Computed values

orthorhombic Sr₂Si [#62] by r²SCAN => theoretical band gap 0.63 eV
Cs3W2OCl10 [I4/mmm] by r²SCAN+U+rVV10 => E_form -1.70 eV atom⁻¹
ordered Hf₀.₅Ti₀.₅Cu₂ [#65] by r²SCAN => Fermi-level density of states g(E_F) in the presence of SOC 0.27 per eV per atom, E_coh (SOC) 4.49 eV atom⁻¹
PtAuTeO₆ [#15] by r²SCAN => shear modulus of elasticity 41.8 GPa, E-modulus 112 GPa, ν 0.34, theoretical density 8.90 g/cm³, bulk modulus B 104 GPa, universal elastic anisotropy index 1.5